rhombohedral Nb₇Rh₆(112̄6) slab (R3̄m)
functional: r2SCAN meta-GGA
surface energy: 2.44 J/m²

tetragonal Ba₄AgHgGeAs(201) slab (P4/mmm)
functional: r²SCAN+rVV10
surface energy: 0.65 J/m²

orthorhombic NdNiAl₄(112) slab (Cmcm), Al-terminated, with Ni beneath
functional: r2SCAN meta-GGA
surface energy: 1.40 J/m²

orthorhombic Ba₃Ag₄Ga₄(101) slab (Immm)
functional: r2SCAN meta-GGA
surface energy: 0.67 J/m²

tetragonal LaCu₂P₂(100) slab (I4/mmm), 7.7 Å film
functional: HSE06 hybrid DFT
remark: doubtful: it includes the strain energy of another functional's geometry
surface energy: 1.10 J/m²

PbNi4O8 (P-1), (10-2) surface
functional: r2SCAN meta-GGA
surface energy: 0.62 J/m²

trigonal Cd₂HgS₃(112̄0) slab (P3m1), 6.2 Å film
functional: r2SCAN meta-GGA
surface energy: 0.41 J/m²

rhombohedral Pd₂NiAu(101̄0) slab (R3̄m), 5.6 Å film
functional: EAM (force field)
surface energy: 1.50 J/m²